First-principles data

| compound | space group | case | theory | result |
|---|---|---|---|---|
| CrNbMoO6 | C2/c, #15 | - | r2SCAN+U | electron effective mass 2.50 mₑ |
| Ni3Sb2Se2 | C2/m, #12 | - | r²SCAN | 44 component of the elastic stiffness tensor in Voigt notation 42.7 GPa; 55 component of the elastic stiffness tensor in Voigt notation 39.7 GPa; 66 component of the elastic stiffness tensor in Voigt notation 45.4 GPa; 15 component of the elastic stiffness tensor in Voigt notation -16.6 GPa; 25 component of the elastic stiffness tensor in Voigt notation -3.1 GPa; 35 component of the elastic stiffness tensor in Voigt notation -2.5 GPa |
| EuAg2Si2 | I4/mmm, #139 | - | r²SCAN | Si 3p electron count per atom (filled states) 3.1; centroid of the occupied Si 3p PDOS (E_F = 0) -3.08 eV |
| BaCoRuO5 | P42/mmc, #131 | transition: Néel | HSE06 fit to orders | molecular-field Néel point (HSE06 fit to ordered spin states) 1035 K; HSE06 Weiss constant from a fit to ordered spin states -882 K; spin-wave bandwidth (HSE06, total-energy mapping) 194 meV; magnon speed from a fit to HSE06 energies of magnetic configurations 40.1 km/s |
| Zr3Ag5 | P4/mmm | - | r²SCAN | enthalpy of formation 0.0 eV/atom |
| Mg2Pd3Ag3 | Pmmm | - | r²SCAN | density of states at the Fermi energy 0.19 per eV per atom |
| CdIn2S4 | Fd-3m | - | r2SCAN+rVV10 | r2SCAN phonon thermal conductivity in the a direction at 300 K from Boltzmann transport theory 6.14 W m-1 K-1; b-axis lattice thermal conductivity at 300 K from the Boltzmann transport equation with r2SCAN 6.14 W m-1 K-1; κ_L along c at 300 K (r2SCAN-BTE) 6.14 W m-1 K-1; κ-weighted median phonon MFP (r2SCAN, BTE, 300 K) 157.7 nm; direction-averaged phonon thermal conductivity of the isotopically pure crystal at 300 K from the Boltzmann transport equation with r2SCAN 6.16 W m-1 K-1; r2SCAN BTE 4ph share of heat-carrying phonon scattering at T = 300 K 9.8 % |
| Ga2Al4P5As | P3m1 | - | HSE | theoretical minimum direct energy gap 2.587 eV |